Calculated properties

Formula & Symmetry & Method & m*$_{DOS}$ (electrons) [mₑ] & Effective density of states at the conduction band edge at room temperature [cm⁻³] & Energy of the next same-spin conduction band above the lowest conduction band [eV] & Energy separation to the opposite-spin conduction band minimum [eV] & Effective mass of holes [mₑ] & Density of states effective mass of holes [mₑ] \\
\hline
Li$_4$Y$_3$NpTe$_8$ & R$\bar{3}$m & r²SCAN+rVV10 & 0.62 & 1.2e+19 & 0.00 & 0.13 & 0.60 & 1.5 \\
CeInSn2Br8 & P2/m & r²SCAN+U & 10 & 7.9e+20 & 0.00 & 0.47 & 0.88 & 1.3 \\